[r²SCAN + SOC] C8H5N4NaO4 (space group P-1) (remark: The holes are so heavy that they may hop rather than move in bands, which the calculation assumes): undoped Seebeck coefficient (best conducting, 900 K) = -414 μV/K
[HSE06 + SOC] SrP (space group P-62m): undoped Seebeck coefficient (a, 600 K) = 187 μV/K, undoped Seebeck coefficient (a, 900 K) = 200 μV/K, undoped Seebeck coefficient (c, 600 K) = -589 μV/K, undoped Seebeck coefficient (c, 900 K) = -428 μV/K
[r²SCAN + SOC] La5YN6 (space group C2/m) (remark: The undoped crystal's own electrons and holes change the coefficient by 10 μV/K or more up to 10¹⁸ per cm³ at 300 K, up to 10²⁰ at 600 K and up to 10²⁰ at 900 K, and the second set's often at heavier doping and lower temperature too. Those values, of which some even have their sign reversed, hang on the gap, and on giving electrons and holes the same relaxation time. r2SCAN usually makes a gap too narrow. HSE06 gives these bands a gap of 0.74 eV): undoped Seebeck coefficient (third, 300 K) = -373 μV/K, undoped Seebeck coefficient (third, 600 K) = -224 μV/K, undoped Seebeck coefficient (third, 900 K) = -183 μV/K
[HSE06 + SOC] CaSc2Te4 (space group P2/m): undoped Seebeck coefficient (best conducting, 300 K) = 74 μV/K, undoped Seebeck coefficient (best conducting, 600 K) = 0 μV/K, undoped Seebeck coefficient (best conducting, 900 K) = -21 μV/K, undoped Seebeck coefficient (second, 300 K) = 382 μV/K, undoped Seebeck coefficient (second, 600 K) = 189 μV/K, undoped Seebeck coefficient (second, 900 K) = 117 μV/K
[r²SCAN + SOC] Ba6Ge2NF (space group P2_1/c) (remark: The undoped crystal's own electrons and holes change the coefficient by 10 μV/K or more up to 10¹⁸ per cm³ at 600 K and up to 10¹⁹ at 900 K, and the second set's often at heavier doping and lower temperature too. Those values hang on the gap, and on giving electrons and holes the same relaxation time. r2SCAN usually makes a gap too narrow. HSE06 gives these bands a gap of 0.78 eV): undoped Seebeck coefficient (best conducting, 300 K) = -353 μV/K, undoped Seebeck coefficient (best conducting, 600 K) = -152 μV/K, undoped Seebeck coefficient (best conducting, 900 K) = -72 μV/K, undoped Seebeck coefficient (second, 300 K) = -331 μV/K, undoped Seebeck coefficient (second, 600 K) = -157 μV/K, undoped Seebeck coefficient (second, 900 K) = -118 μV/K
[HSE06 + SOC] Cu3TaTe2Se2 (space group Cmm2): undoped Seebeck coefficient (a, 900 K) = 458 μV/K, undoped Seebeck coefficient (b, 900 K) = 366 μV/K, undoped Seebeck coefficient (c, 900 K) = 377 μV/K
[r²SCAN + SOC] Zr2TiPd4As4 (space group Pm) (remark: The undoped crystal's own electrons and holes change the coefficient by 10 μV/K or more up to 10²⁰ per cm³ at 300 K, up to 10²¹ at 600 K and up to 10²¹ at 900 K, and the second set's often at heavier doping and lower temperature too. Those values, of which some even have their sign reversed, hang on the overlap, and on giving electrons and holes the same relaxation time. r2SCAN can close a real gap. HSE06 gives these bands no gap): undoped Seebeck coefficient (best conducting, 300 K) = -11 μV/K, undoped Seebeck coefficient (best conducting, 600 K) = -10 μV/K, undoped Seebeck coefficient (best conducting, 900 K) = -7 μV/K, undoped Seebeck coefficient (second, 300 K) = 17 μV/K, undoped Seebeck coefficient (second, 600 K) = 34 μV/K, undoped Seebeck coefficient (second, 900 K) = 46 μV/K
[r²SCAN + SOC] Sr4BiSbO (space group I4mm) (remark: The undoped crystal's own electrons and holes change the coefficient by 10 μV/K or more up to 10¹⁸ per cm³ at 900 K, and the second set's often at heavier doping and lower temperature too. Those values hang on the gap, and on giving electrons and holes the same relaxation time. r2SCAN usually makes a gap too narrow. HSE06 gives these bands a gap of 1.11 eV): undoped Seebeck coefficient (600 K) = -155 μV/K, undoped Seebeck coefficient (900 K) = -122 μV/K